Simulation summary

At the r2SCAN meta-GGA level, HgAsP [R3m] shows a frequency of the lowest Γ-point optical mode (negative values denote imaginary frequencies) of 17.46 cm-1.